Computed values

Calculations on K2Li2HfSe4 in C2/m, no. 12 with r2SCAN yield a shear elastic modulus of 22.0 GPa, a modulus of elasticity of 54.4 GPa, a negative ratio of transverse to axial strain of 0.24, a density ρ of 4.47 g/cm³, an incompressibility K of 34.1 GPa and an elastic anisotropy index Aᵁ of 0.57.
Calculations on Zn2ScSbO6 in R3, no. 146 (T = 600 K) with r2SCAN yield a 100 × F_cubic/F_harmonic at classical thermal displacements of 22, a 100 × τ_4ph⁻¹/τ_total⁻¹ for heat-carrying modes of 27 and a Wigner coherence term as a percentage of total κL of 30.
Calculations on Ta2V2Mo3 in C2/m with r2SCAN yield a L* of 81, a CIE a* of 0.00, a colour coordinate b* of 0.00 and a metric chroma C*ab of 0.00.
Calculations on alpha-zinc pyrovanadate with r2SCAN (remark: without LO-TO splitting) yield an ω_max(Γ) of 979 1/cm.
Calculations on holes in C12H2AgBr2N4 in P-1, no. 2 with r2SCAN + SOC (remark: The undoped crystal's own electrons and holes change the coefficient by 10 μV/K or more up to 10¹⁸ per cm³ at 300 K, up to 10²⁰ at 600 K and up to 10²⁰ at 900 K, and the second set's often at heavier doping and lower temperature too. Those values hang on the gap, and on giving electrons and holes the same relaxation time. r2SCAN usually makes a gap too narrow. HSE06 gives these bands a gap of 0.55 eV) yield a S at carrier concentration 1e+18 cm⁻³ and T = 300 K of 518 uV/K, a S at carrier concentration 1e+19 cm⁻³ and T = 300 K of 452 uV/K, a S at carrier concentration 1e+20 cm⁻³ and T = 300 K of 258 uV/K and a S at carrier concentration 1e+21 cm⁻³ and T = 300 K of 69 uV/K.
Calculations on a film of Cu(100) on CaZrO3(010) with r2SCAN+rVV10 with HSE06 band edges (remark: this method failed a lab check: a barrier's change between two metals on one substrate) yield a φBn of 2.15 eV and a φBp of 3.48 eV.
With r2SCAN+rVV10, we obtain for a-GeSbSe (atomic ratio Ge:Sb:Se = 37:19:44) (remark: a learned potential made the glass; this method failed its lab check; its conductivities tend to be low) a kAF (T = 300 K) of 0.175 W/mK and a Dth at 300 K of 0.124 mm²/s.
Calculations on Ca2GaSnN in P2_1/m, no. 11 with r2SCAN yield a maximum ρλ over the transport axes of 455 ×10⁻¹⁶ Ω m².
Calculations on Ca4Cu2Fe2O9 in Pmc2_1, no. 26 with r2SCAN+U yield a density ρ of 4.46 g/cm³ and an energy above the convex hull of competing phases of 43 meV/atom.
Calculations on Li replacing Al neighboring Ge replacing Al in w-aluminium nitride with HSE06 yield an association energy (energy released on pairing) for Fermi level at the valence band maximum of -0.20 eV, an association energy (energy released on pairing) for Fermi level in the middle of the gap of 1.19 eV, an association energy (energy released on pairing) for Fermi level at the conduction band minimum of -0.47 eV and an association energy (energy released on pairing) for neutral pair from neutral constituents of 4.87 eV.
With r2SCAN, we obtain for CePtAl5 in P4/mmm, no. 123 a ħω_p of 3.39 eV, a root-mean-square Fermi velocity of 4.37 ×10⁵ m/s, a product of electrical resistivity ρ and carrier mean free path λ of 21.7 ×10⁻¹⁶ Ω m², a minimum plasma frequency of 1.28 eV, a highest plasma frequency ωp in any direction of 4.05 eV and a figure of merit ρλ along the optimal transport axis of 15.8 ×10⁻¹⁶ Ω m².
Calculations on the (100) surface of spurrite (Ca5Si2O8(CO3)) (outermost layer O, subsurface C, from the bulk band edges) with r2SCAN yield a VBM depth below vacuum of 6.65 eV.